First-principles data

Hf3SSe5 in R3 | rev-vdW-DF2 | unit-cell volume (hexagonal axes) 658.9 Å³ | number of formula units Z 3